{"formula": "Sr2Pd3O8", "sg": "R-3m, rhombohedral", "case": "hole-type charge carriers", "xc": "HSE06 with spin–orbit coupling", "thermopower at 300 K for a doping level of 1e+18 cm⁻³ [uV/K]": 642, "thermopower at 300 K for a doping level of 1e+19 cm⁻³ [uV/K]": 444, "thermopower at 300 K for a doping level of 1e+20 cm⁻³ [uV/K]": 250, "thermopower at 300 K for a doping level of 1e+21 cm⁻³ [uV/K]": 86}
{"formula": "ScZr2Ni4Ge4", "sg": "Immm, orthorhombic", "xc": "r2SCAN meta-GGA", "bulk elastic modulus [GPa]": 156}
{"formula": "ZnSBr2", "sg": "P2, monoclinic", "xc": "HSE06 hybrid DFT", "calculated electronic band gap [eV]": 3.84}
{"formula": "rhombohedral In6WO12 (0001) covered by cubic K2SiF6 (111)", "xc": "r²SCAN+rVV10 with HSE06 band edges", "valence band step from In6WO12 to K2SiF6 [eV]": -2.14, "conduction band step from In6WO12 to K2SiF6 [eV]": 4.34}
{"formula": "CuInS2", "sg": "Pna21", "xc": "r2SCAN meta-GGA", "principal EFG component Vzz at the Cu site [×10²¹ V/m²]": 0.75, "quadrupole asymmetry parameter for copper": 0.30, "Cu quadrupolar coupling magnitude [MHz]": 3.97, "highest zero-field quadrupole resonance frequency of the Cu nuclei [MHz]": 2.01, "principal EFG component Vzz at the In site [×10²¹ V/m²]": -0.71, "quadrupole asymmetry parameter for indium": 0.63}
{"formula": "vertical HfSe2/MgAl2Se4 heterostructure of monolayers", "xc": "r²SCAN+rVV10 with HSE06 band edges", "conduction band step from MgAl2Se4 to HfSe2 [eV]": -1.48}
{"formula": "CsRbMnBr4", "sg": "P2_1/m, monoclinic", "xc": "r²SCAN+U+rVV10", "paramagnetic Curie temperature θp [K]": -3.9}
{"formula": "Cr5MnRh6", "sg": "Cmmm, orthorhombic", "xc": "DFT (PBEsol)", "remark": "not the ground state; doubtful", "formation enthalpy [eV per atom]": -0.07}
{"formula": "HoSF", "sg": "P4/nmm", "case": "at 300 K", "xc": "r2SCAN meta-GGA", "third- to second-order force ratio F3/F2 in percent at classical thermal displacements": 14, "100 × τ_4ph⁻¹/τ_total⁻¹ for heat-carrying modes": 6, "percentage of lattice thermal conductivity from wave-like tunnelling": 4}
{"formula": "NaS2", "sg": "I-42d", "case": "Se on S's site, site 16e at 0.03 0.25 0.3, in the growth that favours it most", "xc": "r²SCAN with HSE06 band edges", "remark": "further charges may be stable", "E_form at the VBM (q = 0) [eV]": 0.11}
{"formula": "MgZr3Cu4", "sg": "I4/mmm, tetragonal", "xc": "r2SCAN meta-GGA", "DOS(EF) [per eV per atom]": 0.74}
{"formula": "Ca5Si2N6", "sg": "C2/m", "xc": "r²SCAN with HSE06 band edges", "n-type doping limit (E_CBM − EF) [eV]": 0.53}